Calculated properties

FeRuPtGe in Pmn2₁, no. 31 was studied in DFT-r2SCAN, where its formation enthalpy equals -0.15 eV per atom.
Within DFT-r2SCAN, C₁₀H₉FN₂O₄ in P1̄, no. 2 is found to have a r2SCAN band gap without spin-orbit coupling of 2.35 eV.
Within DFT-r2SCAN, Hf₂VSi₂Ge in Cmmm, no. 65 (fixed Ti₂VSi₂Ge cell) (remark: without LO-TO splitting) is found to have a highest phonon wavenumber at q = 0 (without LO–TO splitting) of 437 cm⁻¹.
As measured, Mn3O4 (spinel) has a formation enthalpy of -1388 kJ/mol. marokite-type Mn₃O₄ was studied in r²SCAN+U, where its formation enthalpy equals -2.02 eV per atom.
TiNbO4 in I41md (double counting: following, bands: r2scan, kelvin: 600, wavelength: 5000) was studied in r²SCAN+DMFT at 600 K with no U on the anions, where its band gap in the paramagnetic state (DMFT optics) equals 0.0 eV, its reflectivity at 5000 nm (DMFT) equals 92 %, its optical absorption coefficient α at λ = 5000 nm (DMFT) equals 29.6 per μm, its conductivity spectral weight from 0 to 0.5 eV in DMFT, normalised to its band-theory value equals 79 %, its solar absorptance αs of a planar surface (DMFT) equals 68 % and its T_vis of a 10 nm metal film from DMFT equals 92 %.
Sr₂OI₂ in Ibam, no. 72 was studied in DFT-r2SCAN, where its net magnetic moment μ equals 0.00 μ_B/atom.
Within r²SCAN+rVV10 with HSE06 band edges, the trigonal CaMg₂Bi₂(0001)/hexagonal WS₂(0001) heterointerface is found to have a valence band offset Ev(CaMg₂Bi₂) − Ev(WS₂) of 1.79 eV and a conduction band offset Ec(CaMg₂Bi₂) − Ec(WS₂) of 0.857 eV.
SrPbTi₂O₆ in Pmm2, no. 25 was studied in DFT (LDA) (remark: doubtful: it includes the strain energy of another functional's geometry), where its formation enthalpy equals -3.07 eV per atom.
Zn3(AsO4)2·8H2O in C2/m was studied in r²SCAN+rVV10, where its one-dimensional r.m.s. amplitude of vibration of zinc atoms at 298 K equals 0.094 Å, its one-dimensional r.m.s. amplitude of vibration of hydrogen atoms at 298 K equals 0.163 Å, its one-dimensional r.m.s. amplitude of vibration of arsenic atoms at 298 K equals 0.078 Å and its one-dimensional r.m.s. amplitude of vibration of oxygen atoms at 298 K equals 0.107 Å.
Within r²SCAN+rVV10 with HSE06 band edges, a rhombohedral Bi₃Se₄(0001) contact to hexagonal MoTe₂(0001) (remark: this method failed a lab check: a barrier's change between two metals on one substrate) is found to have an electron injection barrier of 0.520 eV and a hole injection barrier of 0.689 eV.
Pd2AgAuZn in Cmcm was studied in DFT-HSE06, where its density of electronic states g(E) within roughly 0.4 eV on either side of the Fermi level equals 0.208 states/eV per atom, its arithmetic mean of the Voigt and Reuss shear moduli equals 44.92 GPa, its E_Hill equals 121.2 GPa, its maximum zone-centre phonon frequency ω_max of the modelled cell equals 215.8 cm⁻¹, its νH equals 0.348 and its isotropic aggregate VP equals 3.955 km/s.
FeNiRh2 in I4/mmm was studied in r²SCAN+SOC, where its μ_orb of Ni (spins ∥ [110]) equals 0.056 μB and its orbital magnetic moment of nickel with spins along c equals 0.065 μB.